{"compound": "trimanganese carbide", "space_group": "P6_322", "method": "r²SCAN", "ħω_p [eV]": 1.89, "√⟨v_F²⟩ [×10⁵ m/s]": 1.48, "ρλ [×10⁻¹⁶ Ω m²]": 22.1, "lowest plasma frequency ωp [eV]": 1.78, "maximum plasma frequency [eV]": 2.11, "best-axis ρλ [×10⁻¹⁶ Ω m²]": 18.0}
{"compound": "Sc3RhSi3", "space_group": "Pnma", "method": "r²SCAN", "ħω_p [eV]": 1.75, "√⟨v_F²⟩ [×10⁵ m/s]": 2.16, "ρλ [×10⁻¹⁶ Ω m²]": 39.1, "lowest plasma frequency ωp [eV]": 1.58, "maximum plasma frequency [eV]": 1.88, "best-axis ρλ [×10⁻¹⁶ Ω m²]": 33.8}